DFT results

InGaZnO4 in P2/m, Li on Zn's site next to N on O's site, an ordered alloy by DFT-r2SCAN (remark: Li_Zn–N_O(+4) has rearranged away from the named sites; Li_Zn–N_O(+4) may not be converged) -> transition level above valence band (+4/+3) -0.28 eV
YPd₄Ga₈ in I4/mmm by DFT-r2SCAN -> states at the Fermi level 0.27 per eV per atom
Y₂AgAu₃Zn₄ in P4̄m2 by DFT-r2SCAN -> width of hyperbolic range 0.00 eV, mean interband ε2 from 800 to 2500 nm 42
Ba₂SrLaSe₄ in P2/m by r²SCAN+rVV10 -> field gradient Vzz (Sr) 1.16 ×10²¹ V/m², field gradient's asymmetry (Sr) 0.04, quadrupole coupling size (Sr) 8.54 MHz, highest NQR line (Sr) 1.42 MHz, field gradient Vzz (La) 1.83 ×10²¹ V/m², field gradient's asymmetry (La) 0.27
ScU₃O₁₀ in P1̄ by r²SCAN+U -> shear modulus 57.4 GPa, Young's modulus 150 GPa, Poisson ratio 0.31, density 7.29 g/cm³, hydrostatic bulk modulus 125 GPa, universal anisotropy index 3.1
LiMoO₂(AsO₄) in Pna2₁ by DFT-r2SCAN -> distance to the next valence band 0.00 eV
BaCuScTe₂Se in Cmcm, scandium monovacancy (V_Sc), growth conditions giving the lowest defect formation energy by r²SCAN+rVV10 with HSE06 band edges (remark: further charges may be stable) -> formation energy with Fermi level in mid gap 1.49 eV
NbW₄Mo in C2/m by DFT-r2SCAN -> density of states within about 0.2 eV of the Fermi level 0.374 states/eV per atom
CsCdIBr₂ in P2₁/m by DFT-HSE06 -> theoretical least direct gap 4.00 eV, theoretical band gap with spin-orbit coupling 3.71 eV, theoretical least direct gap with spin-orbit coupling 3.71 eV
AlGeSe in R3̄m, n-type carriers by r²SCAN with spin–orbit coupling (remark: The undoped crystal's own electrons and holes change the coefficient by 10 μV/K or more up to 10¹⁸ per cm³ at 900 K, and the second set's often at heavier doping and lower temperature too. Those values hang on the gap, and on giving electrons and holes the same relaxation time. r2SCAN usually makes a gap too narrow. HSE06 gives these bands a gap of 1.27 eV) -> Seebeck coefficient at 600 K (doping 1e+18 per cm³) -640 μV/K, Seebeck coefficient at 600 K (doping 1e+19 per cm³) -442 μV/K, Seebeck coefficient at 600 K (doping 1e+20 per cm³) -247 μV/K, Seebeck coefficient at 600 K (doping 1e+21 per cm³) -90 μV/K
LaPd₆Sb in P4/mmm by DFT-HSE06 -> theoretical band gap 0.00 eV
MgRe2N4 in Pbcn, (210) surface by DFT-r2SCAN -> surface energy 2.17 J/m2
Ni₃Si (trinickel silicide) in Pm3̄m by DFT-r2SCAN -> mean linear thermal expansion (100 K) 5.7 ppm/K, mean linear thermal expansion (200 K) 9.8 ppm/K, mean linear thermal expansion (300 K) 11.1 ppm/K, mean linear thermal expansion (400 K) 11.7 ppm/K, mean linear thermal expansion (500 K) 11.9 ppm/K, mean linear thermal expansion (700 K) 12.2 ppm/K [experimental value: linear thermal expansion coefficient = 9 10⁻⁶/K (293 to 643 K)]
Np₂O₅ (neptunium(V) oxide) in C2/c by DFT-r2SCAN -> electron density of states mass 7.2 m_e, effective density of conduction states at 300 K 4.8e+20 per cm³, distance to the next conduction band of its spin 0.00 eV, hole mass 8.7 m_e, hole density of states mass 6.2 m_e, effective density of valence states at 300 K 3.8e+20 per cm³
C₅H₈NO₃PS in P2₁/c by r²SCAN+rVV10 -> energy above hull 135 meV/atom, cohesive energy 4.63 eV/atom, density 1.69 g/cm³
Pd₉PtZn₂ in P4/mmm by DFT-r2SCAN -> mean Bader charge (Pd) -0.10 e, mean Bader charge (Pt) -0.23 e, mean Bader charge (Zn) 0.58 e
Cu₂AuPS₄ in I4̄2m by DFT-r2SCAN (remark: signs depend on the cell's orientation) -> second-harmonic coefficient (d14) -33.5 pm/V
LiScAlBiO₆ in R3 by DFT-HSE06 -> theoretical smallest direct gap 2.799 eV
Bi₂Ga₄O₈(O₂) in Pnma by r²SCAN+rVV10 -> density 7.12 g/cm³, energy above competing phases 46 meV/atom, cohesive energy 4.59 eV/atom
CaCoTeO6 in Cc by r²SCAN+U -> mean Bader basin volume (Ca) 12.3 Å³, mean Bader basin volume (Co) 6.7 Å³, mean Bader basin volume (Te) 8.5 Å³, mean Bader basin volume (O) 13.7 Å³
GaSb0.111As0.889 in F-43m, random alloy by DFT-HSE06 -> gaps to the conduction edge at other points (L) 1.61 eV
PdSb₂S₄ in P2₁/c by HSE06 with spin–orbit coupling -> undoped conductivity over relaxation time (best conducting, 900 K) 0.0025 ×10¹⁸ per Ω m s, undoped conductivity over relaxation time (second, 900 K) 0.0020 ×10¹⁸ per Ω m s, undoped conductivity over relaxation time (third, 900 K) 0.0012 ×10¹⁸ per Ω m s
RbCdAlF₆ in Imma by DFT-HSE06 -> theoretical least direct gap 6.75 eV, theoretical band gap with spin-orbit coupling 6.75 eV
Sr₃Te₂S in P3̄m1, 600 K by r²SCAN+rVV10 -> lattice thermal conductivity (a) 1.8 W/(m K), lattice thermal conductivity (b) 1.8 W/(m K), lattice thermal conductivity (c) 2.2 W/(m K)